Simulation summary

At the r²SCAN+rVV10 with HSE06 band edges level, a PdBi₂ contact to 1L-MoSe₂ (remark: this method failed a lab check: a barrier's change between two contacts, against spectra) shows an n-type SBH of 0.411 eV and a p-type SBH of 1.39 eV.
At the r²SCAN+rVV10 with HSE06 band edges level, Sb(0001) on SnO(001) (litharge structure) shows an n-type SBH of -0.10 eV.
According to r²SCAN+rVV10 with HSE06 band edges, Fm-3m TiC(100) on F-43m ScAuSn(100) (remark: this method failed a lab check: a barrier's change between two metals on one substrate) has an n-type SBH of 0.36 eV and a p-type SBH of -0.21 eV.
At the r²SCAN with HSE06 band edges level, Y₃Si₅/ZnSe(110) (remark: this method failed a lab check: a barrier's change between two contacts on one III–V crystal; this method failed a lab check: a barrier's change between two nitrides or other such compounds on Si or Ge) shows an n-type SBH of 0.81 eV and a p-type SBH of 1.48 eV.
According to r²SCAN+rVV10 with HSE06 band edges, Fm-3m Al(100) on I4/mmm Na4OI2(001) (remark: this method failed a lab check: a barrier's change between two metals on one substrate) has an n-type SBH of 2.32 eV and a p-type SBH of 1.40 eV.
According to r²SCAN+rVV10 with HSE06 band edges, a tetragonal Nb₅Ge₃(101)/rhombohedral LiCoO₂(0001) Schottky contact (remark: this method failed a lab check: a barrier's change between two metals on one substrate) has an n-type SBH of 0.91 eV and a p-type SBH of 3.34 eV.
At the r²SCAN with HSE06 band edges level, CrP2 on AlGaAs2(001) (remark: this method failed its lab check) shows an n-type SBH of 1.20 eV and a p-type SBH of 0.54 eV.
According to r²SCAN with HSE06 band edges, C₄₉-TiSi₂/O-terminated diamond(110) (remark: this method failed its lab check) has an n-type SBH of 3.80 eV and a p-type SBH of 1.50 eV.
According to r²SCAN with HSE06 band edges, Er₃Si₅/InP(100) (remark: this method failed a lab check: a barrier's change between two contacts on one III–V crystal; this method failed a lab check: a barrier's change between two nitrides or other such compounds on Si or Ge; 4f levels left out) has an n-type SBH of 0.20 eV and a p-type SBH of 1.13 eV.
According to r²SCAN with HSE06 band edges, NiZn on ZnO(10-10) (remark: this method failed its lab check) has an n-type SBH of 0.09 eV and a p-type SBH of 2.41 eV.
According to r²SCAN+rVV10 with HSE06 band edges, a hexagonal Mg(0001)/cubic Rb₂Se(110) Schottky contact, coincidence cell 3 (remark: this method failed a lab check: a barrier's change between two metals on one substrate) has an n-type SBH of 0.302 eV and a p-type SBH of 2.33 eV.
At the r²SCAN+rVV10 with HSE06 band edges level, a hexagonal NbN(101̄1)/orthorhombic Sr₂Sn(001) Schottky contact (remark: this method failed a lab check: a barrier's change between two metals on one substrate) shows an n-type SBH of 0.57 eV and a p-type SBH of -0.04 eV.